At the r2SCAN+D3(BJ) level, trigonal Sn₅SSe₅Te₄ [P3m1, #156] (+2% biaxial strain parallel to (0001)) shows a strain normal to the (0001) plane of -2.320 %.
According to PBEsol, CuAlF6 [P-3] (-0.8% biaxial strain in the (0001) plane) (remark: doubtful) has a strain normal to the (0001) plane of 0.461 %.